P₂TeO₇ (P1̄) by r2SCAN => theoretical band-gap deformation potential dE_g/d ln V -0.08 eV, theoretical volume deformation potential of the minimum direct band gap -0.45 eV